Computed values

Ba4Ge2Te5Se3 (space group P1); r²SCAN+rVV10; stiffness matrix element C$_{24}$: -11.8 GPa; stiffness matrix element C$_{25}$: 0.2 GPa; stiffness matrix element C$_{26}$: 0.8 GPa; stiffness matrix element C$_{34}$: 8.1 GPa; stiffness matrix element C$_{35}$: 0.5 GPa; stiffness matrix element C$_{36}$: 0.6 GPa
litidionite (CuNaKSi$_4$O$_{10}$); r2SCAN; stiffness matrix element C$_{24}$: 12.0 GPa; stiffness matrix element C$_{25}$: 5.9 GPa; stiffness matrix element C$_{26}$: -4.1 GPa; stiffness matrix element C$_{34}$: 4.4 GPa; stiffness matrix element C$_{35}$: 15.3 GPa; stiffness matrix element C$_{36}$: -4.3 GPa
Pb2(SO4)F2 (space group C2/c); r2SCAN; stiffness matrix element C$_{11}$: 95.0 GPa; stiffness matrix element C$_{12}$: 64.5 GPa; stiffness matrix element C$_{13}$: 58.7 GPa; stiffness matrix element C$_{22}$: 102 GPa; stiffness matrix element C$_{23}$: 52.2 GPa; stiffness matrix element C$_{33}$: 105 GPa
Cu$_7$Zr$_2$ (space group C2/m); r2SCAN; stiffness matrix element C$_{44}$: 50.3 GPa; stiffness matrix element C$_{55}$: 38.6 GPa; stiffness matrix element C$_{66}$: 62.6 GPa; stiffness matrix element C$_{15}$: -22.7 GPa; stiffness matrix element C$_{25}$: 21.8 GPa; stiffness matrix element C$_{35}$: 13.9 GPa